Simulation summary

r²SCAN+rVV10 run on NaAl5Ge (Amm2, #38) finished: unit cell volume (Z = 2) = 263.1 Å³
r2SCAN run on strontium fluorapatite (Sr5(PO4)3F) finished: unit cell volume = 597.7 Å³, number of atoms in the cell = 42